According to DFT (r2SCAN), AuVTi2C in P4/mmm has a bulk modulus B of 185 GPa.
According to DFT (r2SCAN), ScNiTe2 in Pmna has a bulk modulus B of 25 GPa.
According to PET-OMat-S (machine-learned potential), Ti2TaMoGe2 in Pmc21 has a bulk modulus B of 163 GPa.
At the r²SCAN+rVV10 level, TiHf2Te4 in C2/m shows a bulk modulus B of 59 GPa.